Computed values

| compound | space group | theory | conventional cell volume (Z = 2) [Å³] | volume per atom [Å³] |
|---|---|---|---|---|
| K2Na2PoSe | P4/nmm | LDA | 364.9 | 30.41 |